First-principles data

TaEuBa₂O₆ (R-3), (11-20) facet, outermost layer half a layer of O, subsurface O, from the bulk band edges
functional: DFT-r2SCAN
surface electron affinity: 4.85 eV

Na4CoAuO5 (Cmcm)
functional: r2SCAN+U
elastic constant (C44): 44.3 GPa
elastic constant (C55): 13.1 GPa
elastic constant (C66): 32.1 GPa

Mo₂BaRb₂O₈ (R-3m)
functional: DFT-r2SCAN
energy above hull: 0.0 meV/atom
cohesive energy: 5.39 eV/atom
density: 4.41 g/cm³

PdGe2 (Fm-3m)
functional: DFT-r2SCAN
root-mean-square Fermi velocity: 9.92 10⁵ m/s
plasma frequency along a: 6.90 eV
plasma frequency along b: 6.90 eV
plasma frequency along c: 6.90 eV